Computed values

Crystal	Space group	Functional	ρ [g cm⁻³]	Decomposition energy (negative if stable) [meV/atom]	Cohesive energy [eV per atom]	DOS(EF) [per eV per atom]
Al1 Au1 La1	Pnma	DFT-r2SCAN	8.67	23	4.44	0.81